Calculated properties

RbCrW2O8 (space group P-3m1) / r2SCAN+U / energy above hull: 34 meV/atom / density: 5.05 g/cm³